Simulation summary

Formula & Space group & System & Method & Result \\
\hline
Mg2Zn3S2Se3 & Imm2 & - & PET-OMat-S (machine-learned potential) & average volume per atom 23.4 A^3/atom \\
GaAs & F-43m & N migration by the interstitial mechanism, zinc-blende, charge -1 & HSE06 & 3D migration barrier 1.73 eV \\